Simulation summary

We ran r2SCAN on Ta₂WAu₂C₂ (R3m, No. 160) and found that its unit cell volume (hexagonal axes) is 289.0 Å³, its number of atoms in the cell is 21 and its volume per atom is 13.76 Å³.
When ScLuO₃ (R3̄c, No. 167) is calculated with PBEsol, the unit cell volume (hexagonal axes, Z = 6) is 387.5 Å³.
We ran SevenNet-0 (machine-learned potential) on SrCaZnN₂ (I4mm, No. 107) and found that its unit cell volume (10 atoms) is 179.7 Å³ and its volume per atom is 17.97 Å³.
We ran r2SCAN+D3(BJ) on magnesium telluride (C2/m, No. 12) and found that its unit cell volume (Z = 4) is 262.4 Å³.
We ran PET-OMAD-S+D3(BJ) (machine-learned potential) on Lu₂In₂Se₅S (Cm, No. 8) and found that its unit cell volume is 505.6 Å³ and its number of formula units Z is 2.
When In5SnSb3Te (P1) is calculated with r2SCAN, the unit cell volume is 357.6 Å³ and the number of atoms in the cell is 10.
We ran rev-vdW-DF2 on YCI (C2/m, No. 12) and found that its unit cell volume is 292.6 Å³ and its number of formula units Z is 4.
When V6NiRh (Pm-3) is calculated with r2SCAN, the unit cell volume is 103.4 Å³, the number of atoms in the cell is 8 and the volume per atom is 12.93 Å³.
We ran PBE on cubic indium mononitride and found that its unit cell volume (8 atoms) is 128.9 Å³.
We ran r2SCAN on FeRu (Pm-3m) (remark: not the ground state; doubtful) and found that its unit cell volume is 26.45 Å³ and its number of atoms in the cell is 2.
When CuInTeS (Cc, No. 9) is calculated with r2SCAN, the unit cell volume is 406.1 Å³ and the number of formula units Z is 4.
When La₂AlO₃N (I4mm, No. 107) is calculated with r2SCAN, the unit cell volume (Z = 2) is 181.6 Å³ and the volume per atom is 12.97 Å³.
When In₂AlNAs₂ (I4̄m2, No. 119) is calculated with PBEsol, the unit cell volume (12 atoms) is 259.3 Å³.
When platinum is calculated with PBE, the unit cell volume (4 atoms) is 62.43 Å³ and the volume per atom is 15.61 Å³.
We ran r2SCAN on La₄AuIn₃ (P4/mmm, No. 123) and found that its unit cell volume (8 atoms) is 239.0 Å³.
We ran r2SCAN on BaCa2PbH2 (P-3m1) and found that its unit cell volume (6 atoms) is 176.3 Å³.
We ran r2SCAN on Ta₂Ni₉Sn (P4/mmm, No. 123) and found that its unit cell volume is 147.0 Å³ and its number of atoms in the cell is 12.
We ran PET-OMAD-S (machine-learned potential) on In₄AlSb₃P₂ (Cm, No. 8) and found that its unit cell volume (20 atoms) is 587.9 Å³.
We ran MACE-MPA-0+D3(BJ) (machine-learned potential) on CdZnSeTe (P3m1, No. 156) and found that its unit cell volume (4 atoms) is 114.7 Å³.
When Al₃NAs₂ (I4̄m2, No. 119) is calculated with r2SCAN, the unit cell volume (Z = 2) is 212.5 Å³ and the volume per atom is 17.71 Å³.
When VSi (Fm-3m) is calculated with PET-OMat-S (machine-learned potential), the unit cell volume (Z = 4) is 116.7 Å³.
When Tb₂Gd₂Ni₃ (P3̄, No. 147) is calculated with PBE+U, the unit cell volume is 462.6 Å³, the number of formula units Z is 3 and the volume per atom is 22.03 Å³.
When Pd₅AuCu₄ (Amm2, No. 38) is calculated with EAM (force field) (remark: doubtful: it relaxed to a cell whose proportions differ from the given one's by over 8%), the unit cell volume is 278.7 Å³ and the number of atoms in the cell is 20.
When Pd4Te (Fdd2) is calculated with r2SCAN, the unit cell volume is 662.7 Å³, the number of atoms in the cell is 40 and the volume per atom is 16.57 Å³.